First-principles data

When the Ta-Nb-Pt compound TaNb6Pt [Amm2] is calculated with r2SCAN, the shear modulus G is 66.7 GPa, the E is 180 GPa, the Poisson's ratio is 0.35, the ρ is 11.1 g/cc, the bulk modulus (K) is 198 GPa and the universal elastic anisotropy (AU) is 0.27.